Crystal, Space group, Functional, Result
Sr6Si2NBr, Fm-3m, r²SCAN+rVV10, E above hull 224 meV atom⁻¹; cohesive energy Ec 3.45 eV/atom; mass density 3.60 g/cm³
SnP2S6, R3, r²SCAN+rVV10, E above hull 0.0 meV atom⁻¹; cohesive energy Ec 3.60 eV/atom; mass density 3.04 g/cm³; formation energy E_f calculated with spin–orbit coupling (SOC) -0.371 eV/atom